{"compound": "crystalline Ti3Rh on amorphous HfO2 with 4.5 O/nm² between them", "method": "r2SCAN with HSE06 band edges", "remark": "a learned potential made the glass; doubtful", "p-type Schottky barrier height [eV]": 4.265}
{"compound": "Na2RuCl6", "space_group": "#148", "method": "r2SCAN+rVV10", "average volume per atom [Å3/atom]": 23.1}
{"compound": "C5H4F2OS2", "space_group": "#15", "method": "DFT-LDA", "remark": "doubtful: it includes the strain energy of another functional's geometry", "formation energy per atom [eV atom⁻¹]": -0.50}
{"compound": "CdFe2F6", "space_group": "#136", "method": "r2SCAN+U", "E_hull [meV/atom]": 23, "density [g cm⁻³]": 4.73}
{"compound": "(211) Li4LaPd2 surface", "space_group": "#136", "method": "DFT (r2SCAN)", "work function Φ [eV]": 2.96}
{"compound": "C14H18O12S2Zn", "space_group": "P-1", "method": "hybrid DFT (HSE06)", "calculated E_gap [eV]": 3.70}
{"compound": "Ba2CaPtO6", "space_group": "#225", "method": "DFT (r2SCAN)", "logarithmic volume derivative of the magnetic moment": 0.05, "bulk modulus −V(∂P/∂V) [GPa]": 120}
{"compound": "BaNi2S4", "space_group": "P21/m", "method": "DFT (r2SCAN)", "heat capacity per unit mass at constant volume and 298 K [J/g·K]": 0.405}